Computed values

We ran r²SCAN on EuGe2O7Sc in C2 and found that its computed band gap Eg is 0.6 eV.
When BaGaCr2O8 in P-3 is calculated with r²SCAN+U (remark: metallic, and in good metals electrons carry most of the heat), the ratio of bulk to shear moduli (K/G) is 1.14, the speed of sound (longitudinal) is 4.38 km s⁻¹, the S-wave velocity VS is 2.79 km s⁻¹, the mean acoustic wave velocity is 3.06 km s⁻¹, the Debye temperature (ΘD) is 377 K and the amorphous limit of the lattice thermal conductivity is 0.95 W m⁻¹ K⁻¹.
We ran PBEsol+SOC on CsK2Cr3Te6 in C2/m (spins alternating (100) planes) and found that its maximum spin magnetic moment on a single atom is 3.045 μB and its largest orbital moment magnitude on any atom is 0.039 μB.
We ran r²SCAN+rVV10 on the (0001) face of InSiTe in R-3m (outermost layer Te, subsurface In, from the bulk band edges) and found that its E_vac − E_VBM is 4.8 eV.
When Al0.25Ga0.75As0.25Sb0.75/In0.8125Al0.0625Ga0.125As on In0.8125Ga0.1875As(001) is calculated with HSE06 + spin-orbit coupling, the conduction-band offset (In0.8125Al0.0625Ga0.125As minus Al0.25Ga0.75As0.25Sb0.75) is -0.871 eV, the valence-band offset (Al0.25Ga0.75As0.25Sb0.75 minus In0.8125Al0.0625Ga0.125As) is 0.439 eV, the computed Eg(Al0.25Ga0.75As0.25Sb0.75) is 0.923 eV and the computed Eg(In0.8125Al0.0625Ga0.125As) is 0.492 eV.
We ran r²SCAN+U on h-FeO3Y in P6_3/mmc (remark: without LO-TO splitting) and found that its ω_max(Γ) is 719 cm-1.
When Rb5S6U in C2/m is calculated with r²SCAN+rVV10, the density of states at the Fermi energy including spin-orbit interaction is 0.76 per eV per atom.
When Y5GeTe5 in C2/m is calculated with r²SCAN+rVV10, the unscreened free-carrier plasma energy ħω_p is 2.69 eV, the unscreened plasma energy (minimum over polarisation directions) is 2.43 eV, the lowest plasmon energy ħω_pl is 0.94 eV, the extent of the optically clear region above the plasmon energy is 0.34 eV, the opaque-surface solar absorptance α_sol is 68 % and the visible light transmission (VLT) through a 10 nm film is 54 %.
When the (114) face of AuI4In in I-4 is calculated with r²SCAN+rVV10 (remark: perhaps lowered by a distortion), the surface energy σ is 0.2 J/m^2.
We ran LDA on HfS2Se2V in P2/m and found that its average DOS within approximately ±0.4 eV of the Fermi level is 0.561 states/eV per atom, its spin polarisation of the electronic states near the Fermi level is 66.18 % and its maximum spin magnetic moment on a single atom is 1.169 μB.
When Fe9Ga in R-3m is calculated with r²SCAN, the highest magnetic moment on any atom is 2.78 μB, the magnetization is 2.27 T, the magnitude of the spin polarisation P at the Fermi energy is 55 % and the energy of the lowest non-ferromagnetic order relative to the ferromagnetic state is 40 meV per magnetic atom.
When ClInO3Ra2 in P4/nmm is calculated with r²SCAN, the bulk modulus B is 67 GPa.
When AuCdSr in Pnma is calculated with r²SCAN, the density of states at the Fermi energy including spin-orbit interaction is 0.52 per eV per atom.
We ran PBEsol on Mo3Nb in Immm and found that its average DOS within approximately ±0.4 eV of the Fermi level is 0.549 states/eV per atom.
When C7H7AgO3S in P2_1/c is calculated with r²SCAN+rVV10, the area-normalized exfoliation energy is 11.5 meV/Å^2, the E_exfoliation is 7 meV atom⁻¹, the ionisation energy of the monolayer is 4.77 eV, the depth of the monolayer conduction band minimum below the vacuum level is 1.38 eV and the vertical distance between the top and bottom atoms of a layer is 15.17 Å.
We ran r²SCAN on Bi2O2S in Pnnm and found that its effective longitudinal optical phonon frequency is 41 meV.
When PX-phase O3PbTi (at 5 GPa) is calculated with PBEsol, the computed Eg^dir is 2.032 eV.
We ran r²SCAN+rVV10 on the (10-11) face of Br6CdRb4 in R-3c (outermost layer Br, subsurface 2 Rb, from the bulk band edges) and found that its E_vac − E_VBM is 5.8 eV.
When Hg5MgSe4Te2 in P3m1 is calculated with PET-OMat-S (machine-learned potential), the formation energy from the elements is -0.3 eV/atom.
We ran r²SCAN on the point defect H_i in EuGa3Ir in Pm-3m and found that its binding energy of an extra hydrogen atom to the host lattice is -0.01 eV, its volume change on inserting one H atom is 1.4 Å3 and its net cell magnetic moment change ΔM for one added H atom is 0.09 μB.
When C6H18Mn2O16 in P-1 is calculated with HSE06, the computed smallest direct gap is 5.00 eV.
When CsMo3O8 in P-3m1 is calculated with r²SCAN+U, the average Bader volume of Cs is 35.8 Å3, the average Bader volume of Mo is 11.8 Å3 and the average Bader volume of O is 18.4 Å3.
When AuCu4Rh in F-43m is calculated with optB86b-vdW, the mean atomic volume is 13 Å³ per atom.
We ran r²SCAN + spin-orbit coupling on NiRuV2 in P4/mmm and found that its magnetic anisotropy ΔE is -0.012 meV per magnetic atom.